- cubic ZnTe (100) on cubic InAs (100), fit 3: r2SCAN+rVV10 shortest interatomic distance across the interface 2.42 Å
- cubic Au (111) on hexagonal K3Bi (0001): r2SCAN+rVV10 shortest interatomic distance across the interface 2.83 Å, interface dipole potential step ΔV 3.57 eV
- cubic Ta (111) on cubic Ge (111), fit 2: r2SCAN+rVV10 shortest interatomic distance across the interface 2.51 Å, interface dipole potential step ΔV -0.919 eV
- TaN (10-10) [P-62m] on cubic AlAs (110): r2SCAN+rVV10 shortest interatomic distance across the interface 1.88 Å
- tetragonal InBi (001) on cubic SrS (100): r2SCAN+rVV10 shortest interatomic distance across the interface 3.47 Å, interface dipole potential step ΔV 0.540 eV
- hexagonal Tl (10-10) on monoclinic HfZrO4 (001) [ferroelectric hafnia (100)]: r2SCAN+rVV10 shortest interatomic distance across the interface 2.87 Å, interface dipole potential step ΔV -0.451 eV
- cubic LaSe (100) on cubic YPtSb (100): r2SCAN+rVV10 shortest interatomic distance across the interface 2.63 Å, interface dipole potential step ΔV -1.20 eV
- tetragonal NbP (001) on tetragonal AgGaSe2 (110): r2SCAN+rVV10 shortest interatomic distance across the interface 2.58 Å
- tetragonal Sr2ZnN2 (001) on tetragonal InGaSb2 (001) [zincblende (100)]: r2SCAN+rVV10 shortest interatomic distance across the interface 1.86 Å
- Pnma CoB(001) on Pnma LaYO3(110): r2SCAN+rVV10 shortest interatomic distance across the interface 1.37 Å, interface dipole potential step ΔV 2.63 eV
- orthorhombic PtSi (101) on tetragonal CuInSe2 (101): r2SCAN+rVV10 shortest interatomic distance across the interface 2.30 Å, interface dipole potential step ΔV 0.24 eV
- hexagonal Tm (10-10) on tetragonal SrMoO4 (001): r2SCAN+rVV10 shortest interatomic distance across the interface 2.05 Å, interface dipole potential step ΔV 0.09 eV
- cubic TiTc (110) on cubic InAs (110): r2SCAN+rVV10 shortest interatomic distance across the interface 2.46 Å, interface dipole potential step ΔV 0.456 eV
- orthorhombic Ag3Sn (001) on cubic MgO (100): r2SCAN+rVV10 shortest interatomic distance across the interface 2.48 Å, interface dipole potential step ΔV 1.30 eV
- cubic Ta (110) on monoclinic InGa3N4 (010) [wurtzite (11-20)]: r2SCAN+rVV10 shortest interatomic distance across the interface 1.97 Å, interface dipole potential step ΔV 0.684 eV
- P4/mmm TaRu(111) on P63mc AlN(10-10), fit 2: r2SCAN+rVV10 shortest interatomic distance across the interface 1.99 Å, interface dipole potential step ΔV -0.343 eV
- P63/mmc Sm(0001) on R3m GeTe(11-20): r2SCAN+rVV10 shortest interatomic distance across the interface 2.83 Å, interface dipole potential step ΔV -0.96 eV
- tetragonal Ba2ZrS4 (001) on cubic Cu3TaSe4 (100): r2SCAN+rVV10 shortest interatomic distance across the interface 2.16 Å
- hexagonal Pt2Ge (10-10) on rhombohedral Bi2Te2S (0001): r2SCAN+rVV10 shortest interatomic distance across the interface 2.61 Å, interface dipole potential step ΔV 0.599 eV
- cubic NiSi2 (110) on cubic AlSb (110): r2SCAN+rVV10 shortest interatomic distance across the interface 2.44 Å, interface dipole potential step ΔV 0.201 eV
- Fm-3m LaSb(100) on F-43m NbFeSb(110): r2SCAN+rVV10 shortest interatomic distance across the interface 2.75 Å, interface dipole potential step ΔV -0.18 eV
- orthorhombic Nb2B3 (010) on rhombohedral RbHoS2 (11-20): r2SCAN+rVV10 shortest interatomic distance across the interface 2.49 Å, interface dipole potential step ΔV 1.42 eV
- tetragonal IrO2 (110) on cubic LiBr (100): r2SCAN+rVV10 shortest interatomic distance across the interface 1.83 Å, interface dipole potential step ΔV 1.06 eV
- hexagonal Lu (10-11) on cubic YNiSb (110): r2SCAN+rVV10 shortest interatomic distance across the interface 2.46 Å, interface dipole potential step ΔV -0.22 eV